DFT results

| crystal | space group | case | theory | remark | result | observed |
|---|---|---|---|---|---|---|
| CaScLiS3 | C2/m | - | r2SCAN+rVV10 | - | theoretical min. direct gap 1.828 eV | - |
| rhombohedral barium bismuthate | - | - | HSE06+SOC | - | intrinsic carrier conc. (T = 600 K) 2e+17 cm⁻³; intrinsic carrier conc. (T = 900 K) 2.8e+18 cm⁻³ | - |
| rhombohedral MgCdO$_{2}$ | No. 166 | (10-14) surface, O termination above MgCd, from the bulk band edges | HSE06 | - | E$_{vac}$ − E$_{CBM}$ 2.8 eV | - |
| amorphous 71.8SnO$_{2}$-14.7Ga$_{2}$O$_{3}$-13.5In$_{2}$O$_{3}$ (mol%) | - | - | r2SCAN+rVV10 | a learned potential made the glass; this method failed its lab check; its conductivities tend to be low | κ$_{AF}$(600 K) 0.894 W/m-K | - |
| orthorhombic SrCaMgSbAs | No. 36 | As vacancy | HSE06 | - | charge-state transition level (+1/+2) referenced to the VBM 0.19 eV; charge-state transition level (+1/+2) under the CBM 1.37 eV; charge-state transition level (0/+1) referenced to the VBM 1.29 eV; donor ionization energy (0/+1) 0.27 eV | - |
| trigonal MgS$_{2}$O$_{6}$F$_{2}$ (magnesium fluorosulfate) | No. 147 | - | r2SCAN+rVV10 | - | bulk-to-shear modulus ratio 1.22; v$_{l}$ 4.29 km/s; S-wave velocity V$_{S}$ 2.69 km/s; mean sound speed 2.96 km/s; characteristic Debye temperature Θ 375 K; minimum phonon thermal conductivity 0.97 W/m-K | - |
| bixbyite gadolinia | - | (110) surface, Gd$_{4}$O$_{6}$ termination above GdO$_{2}$, from the bulk band edges | HSE06 | - | E$_{vac}$ − E$_{CBM}$ 0.4 eV | Gd2O3 (Ia-3): surface electron affinity 2.5 eV |
| ferropseudobrookite (iron dititanate) | - | for T = 600 K | r2SCAN+U | - | frequency at 50% cumulative lattice thermal conductivity 74 1/cm; frequency at 90% cumulative lattice thermal conductivity 344 1/cm | - |
| tetragonal HfRu$_{4}$Sn$_{3}$ | No. 139 | - | r2SCAN | - | 5d-projected local density of states at the Fermi level per eV per hafnium atom 0.11; 4d-projected local density of states at the Fermi level per eV per ruthenium atom 0.31; 5s-projected local density of states at the Fermi level per eV per tin atom 0.033; 5p-projected local density of states at the Fermi level per eV per tin atom 0.047 | - |
| pucherite (BVO) | - | vanadium vacancy, at the allowed chemical potentials that minimize its formation energy | r2SCAN with HSE06 band edges | further charges may be stable | defect formation energy ΔH$_{D}$,q (q = +3, E$_{F}$ = E$_{V}$) 0.96 eV; defect formation energy ΔH$_{D}$,q (q = +2, E$_{F}$ = E$_{V}$) 1.64 eV; defect formation energy ΔH$_{D}$,q (q = +1, E$_{F}$ = E$_{V}$) 3.17 eV; defect formation energy ΔH$_{D}$,q (q = 0, E$_{F}$ = E$_{V}$) 4.89 eV; defect formation energy ΔH$_{D}$,q (q = -1, E$_{F}$ = E$_{V}$) 6.51 eV; defect formation energy ΔH$_{D}$,q (q = -2, E$_{F}$ = E$_{V}$) 8.65 eV | - |
| orthorhombic RbBF$_{4}$ (rubidium tetrafluoroborate) | No. 62 | (210) surface, F termination above F and RbBF$_{2}$, from the bulk band edges | HSE06 | - | E$_{vac}$ − E$_{VBM}$ 10.7 eV | - |
| Ba$_{5}$Ta$_{4}$O$_{15}$(0001) [P-3m1] deposited on Ar(111) [Fm-3m] | - | - | r2SCAN+rVV10 | - | work of separation 0.16 J/m²; shortest nearest-neighbor distance across the interface 3.28 Å; interfacial dipole 0.12 eV | - |
| LaIr2Al2 | I4/mmm | - | vdW-DF3-opt2 | - | mean atomic volume 19 Å³/atom | - |
| rhombohedral CuZn$_{2}$Ga$_{6}$ | No. 146 | - | r2SCAN | - | mean atomic volume 17 Å³/atom | - |
| rhombohedral La$_{2}$MnIr$_{3}$ | No. 166 | neutral La on the Mn site, 24-atom supercell | r2SCAN | - | density of states N(E) averaged over approximately E$_{F}$ ± 0.4 eV 0.606 states/eV per atom; spin polarization around the Fermi energy -2.86 %; total magnetic moment per cell 10.04 Bohr magnetons; maximum spin magnetic moment on a single atom 3.531 Bohr magnetons | - |
| tetragonal CaAuZn$_{2}$Sn | No. 107 | - | HSE06 | - | bulk modulus B$_{0}$ 62 GPa | - |
| orthorhombic TaW$_{3}$ | No. 71 | (010) surface | r2SCAN | - | WF 4.8 eV | - |
| tetragonal Mg$_{4}$TeSe$_{2}$S | No. 115 | F substitutional on S, at the allowed chemical potentials that minimize its formation energy | r2SCAN+rVV10 with HSE06 band edges | - | formation energy with the Fermi level at midgap 1.06 eV | - |
| Heusler MnCo$_{2}$Si | No. 225 | (110) in-plane biaxial strain of +3% | PBEsol | - | lowest optical phonon frequency at Γ (imaginary shown as negative) 236.1 1/cm | - |
| C | Fd-3m | Mg on C's site next to interstitial H | r2SCAN | - | E$_{b}$ (> 0 is attractive) for (Mg$_\text{C}$-H$_\text{i}$)$^{•}$ formed from Mg$_\text{C}^{×}$ + H$_\text{i}^{•}$ 3.22 eV; E$_{b}$ (> 0 is attractive) for (Mg$_\text{C}$-H$_\text{i}$)$^{×}$ formed from Mg$_\text{C}^{×}$ + H$_\text{i}^{×}$ 3.41 eV; E$_{b}$ (> 0 is attractive) for (Mg$_\text{C}$-H$_\text{i}$)′ formed from Mg$_\text{C}$′ + H$_\text{i}^{×}$ 3.44 eV | - |
| orthorhombic Zr$_{2}$NiAs | No. 38 | - | r2SCAN | - | absorptive part of the interband relative permittivity at 3 eV 12; absorptive part of the interband relative permittivity at 5 eV 12 | - |
| rhombohedral Ba$_{4}$Ag$_{2}$Ga | No. 166 | - | r2SCAN | - | stiffness coefficient c$_{11}$ 36.2 GPa; stiffness coefficient c$_{12}$ 12.8 GPa; stiffness coefficient c$_{13}$ 11.8 GPa; stiffness coefficient c$_{33}$ 35.5 GPa; stiffness coefficient c$_{44}$ 12.7 GPa; stiffness coefficient c$_{14}$ 2.7 GPa | - |
| monoclinic LiSrAcS$_{3}$ | No. 11 | - | r2SCAN+rVV10 | - | hole effective mass at 2 degrees from the direction perpendicular to the bc plane 1.3 m_e; effective hole mass along a direction tilted 2° from the c axis 4.2 m_e; m*$_{h}$,b 5.1 m_e | - |
| trigonal Cs$_{3}$Na$_{2}$CuF$_{9}$ | No. 164 | - | r2SCAN | - | absolute value of the nuclear quadrupole coupling constant of copper 3.41 MHz; highest Cu NQR frequency 1.71 MHz | - |
| tetragonal ZnGa$_{6}$Sn | No. 123 | - | r2SCAN | - | Fermi-level DOS including spin-orbit effects 0.42 per eV per atom | - |
| tetragonal Ti$_{2}$MnPt$_{9}$ | No. 123 | - | r2SCAN | - | shear elastic modulus 105 GPa; Young's modulus of elasticity 276 GPa; Poisson ratio (ν) 0.31; crystal density 17.5 g cm⁻³; bulk modulus under hydrostatic loading 244 GPa; universal anisotropy factor A$_{U}$ 0.31 | - |
| HfPt2Ag | P4/mmm | - | r2SCAN | - | 5d orbital population per Hf atom (occupied states) 2.9; centroid of the occupied Hf 5d PDOS (E$_{F}$ = 0) -3.73 eV; 5d orbital population per Pt atom (occupied states) 9.0; centroid of the occupied Pt 5d PDOS (E$_{F}$ = 0) -3.65 eV; 4d orbital population per Ag atom (occupied states) 9.8; centroid of the occupied Ag 4d PDOS (E$_{F}$ = 0) -5.17 eV | - |
| Na2S3 | C2/c | - | r2SCAN | - | hole effective mass at 13 degrees from the direction perpendicular to the ab plane 0.63 m_e; m*$_{h}$,b 1.8 m_e; valence-band hole effective mass at an angle of 13° to a 6.0 m_e | - |
| orthorhombic CaPdZn$_{3}$ | No. 63 | - | r2SCAN | - | density of electronic states at ε$_{F}$ 0.41 per eV per atom | - |
| orthorhombic HfIn$_{2}$ | No. 63 | - | r2SCAN | - | resistivity–mean free path product along the worst axis 22.0 ×10⁻¹⁶ Ω m² | - |
| rhombohedral FrAmCl$_{6}$ | No. 166 | - | r2SCAN+rVV10 | - | 6d orbital population per Am atom (occupied states) 2.3; 5f orbital population per Am atom (occupied states) 6.0; band center ε_5f − E$_{VBM}$ of occupied Am states -1.29 eV; 3p orbital population per Cl atom (occupied states) 5.3; band center ε_3p − E$_{VBM}$ of occupied Cl states -1.44 eV | - |
| orthorhombic Pd$_{2}$AgAu$_{3}$ | No. 70 | - | r2SCAN | - | bulk modulus B$_{0}$ 156 GPa | - |